According to r2SCAN, the (100) surface of orthorhombic NdPtGa in #62 (top layer Nd, then Ga) has an out-of-plane displacement of outer neodymium atoms (positive away from the slab centre) of -0.23 Å. According to r2SCAN, the (001) surface of orthorhombic TaCoP in #62 (top layer Co, then P) has an out-of-plane displacement of outer cobalt atoms (positive away from the slab centre) of -0.13 Å. According to r2SCAN, the (101̄0) surface of hexagonal Sc₄InN₃ in #194 (top layer In (out of Sc₂InN₂), then 2 Sc (out of Sc₄N₂), 2 N (out of Sc₂InN₂), Sc₂In (out of Sc₂InN₂), Sc₂N₂ (out of Sc₄N₂), Sc₂N₂ (out of Sc₂InN₂) and Sc₂InN₂) has an out-of-plane displacement of outer indium atoms (positive away from the slab centre) of 0.05 Å. At the r2SCAN level, the (112) surface of tetragonal SrAg₂Si₂ in #139 (top layer Si, then SrAg₂) shows an out-of-plane displacement of outer silicon atoms (positive away from the slab centre) of 0.04 Å.